{"compound": "Mo2InGaO8", "space_group": "Imm2", "method": "r2SCAN+rVV10", "cell volume [Å³]": 269.1, "number of atoms in the cell": 24}
{"compound": "hexagonal SZn", "method": "CHGNet 0.3.0 (machine-learned potential)", "cell volume [Å³]": 81.13, "number of formula units Z": 2, "volume per atom [Å³]": 20.28}
{"compound": "AgCu2Sn4", "space_group": "R-3m", "method": "PET-OMat-S (machine-learned potential)", "cell volume (hexagonal axes) [Å³]": 463.2, "number of atoms in the cell": 21}
{"compound": "yttrium tin bismuth telluride (Y8Sn3BiTe4)", "space_group": "R-3m, #166", "method": "r2SCAN+rVV10", "cell volume (hexagonal axes, Z = 3) [Å³]": 1437}
{"compound": "Ir-Ga compound IrGa2", "space_group": "Immm, #71", "method": "rev-vdW-DF2", "cell volume (Z = 2) [Å³]": 87.04}
{"compound": "H3S2Tl", "space_group": "Pmma, #51", "method": "r2SCAN+rVV10", "cell volume (12 atoms) [Å³]": 244.7, "volume per atom [Å³]": 20.39}
{"compound": "V-Cu-Bi compound VCu2Bi", "space_group": "I4/mmm, #139", "method": "r2SCAN+rVV10", "cell volume (Z = 2) [Å³]": 133.4, "volume per atom [Å³]": 16.68}
{"compound": "tantalum zirconium tungsten carbide (TaZrW2C4)", "space_group": "P2/m, #10", "method": "r2SCAN+SOC", "cell volume (Z = 1) [Å³]": 88.66}